DFT results

At the HSE06+D3 level, PNBrCl (Cm, No. 8) (1 + 1 superlattice) shows a V/N of 26.8 Å³/atom.